ZnCu2Sr2O2Se2 in I4/mmm, (100) surface plane, 4.0 Å thick
functional: r²SCAN
γ_surf: 0.82 J m⁻²

Al2InScO6 in P-3m1, (01-13) surface plane
functional: r²SCAN
γ_surf: 1.43 J m⁻²

Ti4N5 in I4/m, (001) surface plane, terminated by Ti4N5 over Ti4N5
functional: r²SCAN
γ_surf: 1.28 J m⁻²

La9Bi7O16Se8 in Amm2, (213) surface
functional: r²SCAN
γ_surf: 0.69 J m⁻²

Ca5Sr4 in I4/mmm, (101) surface plane, terminated by half a plane of Sr2Ca over SrCa2
functional: r²SCAN
γ_surf: 0.46 J m⁻²

Mg2NCl in R-3m, (0001) surface
functional: r²SCAN
γ_surf: 0.43 J m⁻²

GeAs2O5 in Pbcn, (101) surface
functional: r²SCAN
γ_surf: 0.14 J m⁻²

Sr2MgNi16 in R3m, (10-11) surface
functional: r²SCAN
γ_surf: 1.49 J m⁻²

itsiite (CaBa2Si4B2O14), (101) surface plane
functional: r²SCAN
γ_surf: 1.14 J m⁻²

GaAg12Mg7 in R3m, (0001) surface plane
functional: r²SCAN
γ_surf: 1.00 J m⁻²

MoWGe4 in Cmmm, (010) surface plane, 16.4 Å thick
functional: vdW-DF3-opt2
remark: doubtful: it includes the strain energy of another functional's geometry
γ_surf: 1.75 J m⁻²

Ag8Ba in Cmcm, (150) surface plane
functional: r²SCAN
γ_surf: 0.75 J m⁻²

BaYIn2 in P4/mmm, (110) surface, 13.8 Å film
functional: PBEsol
γ_surf: 0.71 J m⁻²

NaLiCa4Sb2O2 in I4/mmm, (100) surface
functional: r²SCAN+rVV10
γ_surf: 1.13 J m⁻²

In2Se3 in R3m, (0001) surface plane
functional: r²SCAN
remark: may be polar
γ_surf: 0.09 J m⁻²

ZrHf2Sc6 in Amm2, (102) surface plane
functional: PBEsol
γ_surf: 1.56 J m⁻²

Fe11ReY in Imm2, (110) surface plane
functional: r²SCAN
γ_surf: 2.28 J m⁻²

Ga3Co6Mn6Ge in R-3m, (01-15) surface plane
functional: r²SCAN
γ_surf: 2.02 J m⁻²

ZnFe in P4/mmm, (101) surface plane
functional: r²SCAN
γ_surf: 1.75 J m⁻²

D022 Pd3V, (100) surface plane, 5.7 Å thick
functional: PBEsol
remark: not the ground state
γ_surf: 2.25 J m⁻²

Cr3S4-type Ti2FeS4 in C2/m, (20-1) surface plane, terminated by S over Ti
functional: r²SCAN
γ_surf: 0.90 J m⁻²

Nb5Si3 in I4/mcm, (111) surface plane
functional: r²SCAN
γ_surf: 2.39 J m⁻²

SnPt7Si2 in I4/mmm, (116) surface plane
functional: r²SCAN
γ_surf: 1.54 J m⁻²

HfGeO4 in I4_1/amd, (110) surface plane, 11.8 Å thick
functional: r²SCAN
γ_surf: 1.36 J m⁻²